DFT results

1. Al1 Au4 Ba2 Ga3 [P-4m2]: r²SCAN energy width ΔE of the hyperbolic window 0.00 eV, average imaginary part of the interband relative permittivity (800–2500 nm) 35
2. Au1 Ba1 Zn2 [R3m]: r²SCAN energy width ΔE of the hyperbolic window 0.00 eV, average imaginary part of the interband relative permittivity (800–2500 nm) 27
3. NiPt2Au [R-3m]: r²SCAN energy width ΔE of the hyperbolic window 0.00 eV, average imaginary part of the interband relative permittivity (800–2500 nm) 41
4. stannous telluride [P63/mmc]: r2SCAN+rVV10 energy width ΔE of the hyperbolic window 0.00 eV, average imaginary part of the interband relative permittivity (800–2500 nm) 10
5. Ir3 Pd1 Si4 Sr2 [P-4m2]: r²SCAN energy width ΔE of the hyperbolic window 0.00 eV, average imaginary part of the interband relative permittivity (800–2500 nm) 46
6. La2In3Bi3 [Pmmm]: r2SCAN+rVV10 energy width ΔE of the hyperbolic window 0.00 eV, average imaginary part of the interband relative permittivity (800–2500 nm) 56
7. In5 Sb1 [Cmmm]: r²SCAN energy width ΔE of the hyperbolic window 0.00 eV, average imaginary part of the interband relative permittivity (800–2500 nm) 72
8. Ge1 Th2 [I4/mcm]: r²SCAN energy width ΔE of the hyperbolic window 0.00 eV, average imaginary part of the interband relative permittivity (800–2500 nm) 50
9. Mg4Pt2InSi [P-6m2]: r²SCAN energy width ΔE of the hyperbolic window 0.24 eV, average imaginary part of the interband relative permittivity (800–2500 nm) 18
10. Cu2 Rh1 Sc4 Zn1 [R-3m]: r²SCAN energy width ΔE of the hyperbolic window 0.00 eV, average imaginary part of the interband relative permittivity (800–2500 nm) 27
11. Bi1 In2 Sn1 [P4mm]: r2SCAN+rVV10 energy width ΔE of the hyperbolic window 0.00 eV, average imaginary part of the interband relative permittivity (800–2500 nm) 105
12. Al3 La2 Sc1 [R-3m]: r²SCAN energy width ΔE of the hyperbolic window 0.00 eV, average imaginary part of the interband relative permittivity (800–2500 nm) 50
13. Mg1 Rh1 Zn6 [P6/mmm]: r²SCAN energy width ΔE of the hyperbolic window 0.00 eV, average imaginary part of the interband relative permittivity (800–2500 nm) 38
14. Sc6MoAs2 [P-62m]: r²SCAN energy width ΔE of the hyperbolic window 0.00 eV, average imaginary part of the interband relative permittivity (800–2500 nm) 29
15. Ca5Cu2Cd [I4/mcm]: r²SCAN energy width ΔE of the hyperbolic window 0.00 eV, average imaginary part of the interband relative permittivity (800–2500 nm) 35
16. Fe3 Ga2 [R-3m]: r²SCAN energy width ΔE of the hyperbolic window 0.00 eV, average imaginary part of the interband relative permittivity (800–2500 nm) 35